Simulation summary

crystal, symmetry, functional, result
La2Ga2Sn, Cmcm, r2SCAN, nearest-neighbour Ga–Ga distance 2.45 Å; NN Ga–Sn separation 2.73 Å; NN La–Sn separation 3.28 Å; NN La–Ga separation 3.30 Å
Cs2SCl4Br2, I4/mmm, WC, frequency of the lowest Γ-point optical mode (negative values denote imaginary frequencies) 45.76 cm-1
YHfFe10, Pmmm, r2SCAN, electron occupation of the 4d subshell per yttrium atom 2.3; occupied Y 4d band centre relative to EF -2.19 eV; electron occupation of the 5d subshell per hafnium atom 3.0; occupied Hf 5d band centre relative to EF -2.43 eV; electron occupation of the 3d subshell per iron atom 6.8; occupied Fe 3d band centre relative to EF -2.40 eV
Cs3ZnF6, C2/m, r2SCAN, "Drude plasma energy ħΩ_p 1.30 eV; r.m.s. Fermi speed 1.68 ×10⁵ m/s; ρλ 50.2 ×10⁻¹⁶ Ω m²; ħω_p,min 1.28 eV; largest principal value of ωp 1.33 eV; best-axis ρλ 48.0 ×10⁻¹⁶ Ω m²"